Compound, Symmetry, Functional, Result
Sc6PtTe2, P-62m, PET-OMAD-S (machine-learned potential), cell volume (Z = 1) 193.2 Å³; volume per atom 21.47 Å³
lithium indium bismuth sulfide LiIn2BiS2, I-4m2, HSE06, cell volume (Z = 2) 327.5 Å³
low-pressure magnesium boron nitride, -, r2SCAN0, cell volume 170.9 Å³; number of atoms in the cell 14
cesium thallium potassium iodide CsTlK2I4, P2/m, HISS, cell volume 383.8 Å³; number of formula units Z 1
indium gallium antimonide InGaSb2, R3m, PBEsol, cell volume (hexagonal axes) 757.8 Å³; number of formula units Z 6
Sc-Hf-Nb compound ScHf2Nb, Pmm2, PBE, cell volume (4 atoms) 86.28 Å³; volume per atom 21.57 Å³
Ta7MoN8, P-6m2, r2SCAN, cell volume (16 atoms) 170.9 Å³; volume per atom 10.68 Å³
Ta-W-Ga compound Ta2W3Ga, Cmmm, r2SCAN, cell volume 196.1 Å³; number of formula units Z 2
calcium hydrosulfide, P-3m1, r2SCAN+rVV10, cell volume 94.90 Å³; number of atoms in the cell 5
tantalum titanium silicide TaTiSi, Fmmm, SOGGA, cell volume (Z = 8) 369.7 Å³
Ca2LaHF6, I4/mmm, r2SCAN, cell volume 257.6 Å³; number of atoms in the cell 20; volume per atom 12.88 Å³
chromium(II) fluoride, P4_2/mnm, r2SCAN+rVV10, cell volume 81.06 Å³; number of atoms in the cell 6
niobium tantalum carbide NbTa2C2, R-3m, vdW-DF3-opt1, "cell volume (hexagonal axes, Z = 3) 190.2 Å³"
Mg-Hg-Sn compound Mg2HgSn, Fm-3m, B1WC, cell volume 347.3 Å³; number of formula units Z 4; volume per atom 21.71 Å³
BaAgSeF, P4/nmm, revPBE0, cell volume (Z = 2) 185.7 Å³; volume per atom 23.21 Å³
V3NbRu2, P4/mmm, LDA, cell volume (Z = 1) 80.75 Å³
Nb-Ir-Co compound NbIrCo, Cmcm, SevenNet-0 (machine-learned potential), cell volume 170.1 Å³; number of atoms in the cell 12
zinc copper oxide Zn3CuO4, P-43m, LDA, cell volume 89.17 Å³; number of atoms in the cell 8
samarium platinum silicide SmPtSi, P6_3/mmc, PBE, cell volume 126.2 Å³; number of formula units Z 2
Sr2CuO3, Immm, r2SCAN, cell volume 173.4 Å³; number of formula units Z 2
K-Au-Bi compound K2AuBi, Cmcm, MACE-MPA-0 (machine-learned potential), cell volume 588.2 Å³; number of formula units Z 4
wurtzite-derived Mg2SbN3, -, r2SCANh, cell volume (Z = 4) 321.4 Å³
NaMnAsO4, I-4, HSEsol, cell volume (Z = 2) 217.6 Å³
Ru-Co compound RuCo6, Cmcm, PET-OMat-S (machine-learned potential), cell volume (28 atoms) 336.4 Å³
niobium molybdenum germanide NbMoGe2, P3m1, PBEsol, cell volume (8 atoms) 128.3 Å³; volume per atom 16.04 Å³
NiAs-type zirconium monotelluride, -, revTPSS, cell volume 93.64 Å³; number of atoms in the cell 4; volume per atom 23.41 Å³
Ti3MoC2N2, P4mm, PET-OMAD-S (machine-learned potential), cell volume (Z = 1) 77.44 Å³; volume per atom 9.679 Å³
GaNH2, P-3m1, r2SCAN+D4, cell volume (8 atoms) 84.32 Å³
Nb-V-Ni compound NbV3Ni8, Immm, MS-PBEl, cell volume (24 atoms) 281.7 Å³; volume per atom 11.74 Å³
WMoAl10, P312, PBE, cell volume 185.4 Å³; number of formula units Z 1
InGeAsS, P3m1, r2SCAN+rVV10, cell volume 100.9 Å³; number of formula units Z 1
lead(II) oxide, P6_3/mmc, optB88-vdW, cell volume (Z = 2) 73.93 Å³; volume per atom 18.48 Å³